Simulation summary

1. CaF2 in Fm-3m: SCAN volume of the conventional unit cell 159.2 Å³, number of atoms in the cell 12
2. tetragonal scheelite BiVO4 in I41/a: DFT-r2SCAN cell volume (24 atoms) 304.8 Å³